Calculated properties

formula; functional; remark; vibrational entropy at 300 K [k_B per atom]; zero-point energy [meV/atom]
amorphous 42.4MgO-36.4SiO2-16.4B2O3-4.8Al2O3 (mol%); r2SCAN+rVV10; a learned potential made the glass; 1.73; 101
Ni61Si23Mg16 metallic glass; r2SCAN; a learned potential made the glass; 3.27; 42.4
amorphous In71Sn18Al11 oxide; r2SCAN+rVV10; a learned potential made the glass; 2.55; 64.8
a-B45C37H18 (mass density 2.397 g cm⁻³); r2SCAN+rVV10; "a learned potential made the glass; the glass is under strong stress"; 0.689; 168
amorphous 61SiO2-39ZrO2 (mol%); r2SCAN+rVV10; a learned potential made the glass; 1.96; 90.1
amorphous Zr50N31Al19; r2SCAN; a learned potential made the glass; 2.93; 51.2
Co81Hf10Zr9 metallic glass; r2SCAN; a learned potential made the glass; 3.88; 33.0
amorphous Si35Te65; r2SCAN+rVV10; a learned potential made the glass; 4.87; 31.7
amorphous 81.7SiO2-18.3B2O3 (mol%); r2SCAN+rVV10; a learned potential made the glass; 1.65; 112
Zr62Ni38 metallic glass; r2SCAN; a learned potential made the glass; 4.47; 26.7
amorphous Y2Si2O7; r2SCAN+rVV10; a learned potential made the glass; 2.09; 83.7
amorphous Hf50Lu38Al12 oxynitride with 50% N; r2SCAN+rVV10; a learned potential made the glass; 2.60; 66.0